First-principles data

At the r2SCAN meta-GGA level, gamma-calcium metaphosphate (Cc) shows an average electron effective mass of 0.56 mₑ.